DFT results

crystal, symmetry, system, method, remark, result
Ba2Ag2Au, C2/m, -, r²SCAN, -, mean Ba Bader volume 30.6 Å^3; mean Ag Bader volume 33.1 Å^3; mean Au Bader volume 33.1 Å^3
Rh₆Sn₃B₂Bi₂, P-62m, -, r²SCAN, -, Rh 4d PDOS per atom integrated over occupied states 8.3; occupied Rh 4d band center relative to the Fermi level -3.13 eV; Sn 5s PDOS per atom integrated over occupied states 1.4; occupied Sn 5s band center relative to the Fermi level -8.09 eV; Sn 5p PDOS per atom integrated over occupied states 2.4; occupied Sn 5p band center relative to the Fermi level -4.14 eV
Y₈GaGe₃Se₄, R-3m, -, r²SCAN+rVV10, -, mean Y Bader volume 16.2 Å^3; mean Ga Bader volume 33.4 Å^3; mean Ge Bader volume 34.2 Å^3; mean Se Bader volume 32.6 Å^3
BaSr3Sn2, Pmc21, electrons, r²SCAN with spin–orbit coupling, "The undoped crystal's own electrons and holes change the coefficient by 10 μV/K or more up to 10¹⁸ per cm³ at 600 K and up to 10¹⁹ at 900 K, and the second set's often at heavier doping and lower temperature too. Those values hang on the gap, and on giving electrons and holes the same relaxation time. r2SCAN usually makes a gap too narrow", "(PF/τ)_max (300 K, abs(S) ≥ 100 μV/K) 2.7 ×10¹⁰ W/(m K² s); (PF/τ)_max (600 K, abs(S) ≥ 100 μV/K) 11 ×10¹⁰ W/(m K² s)"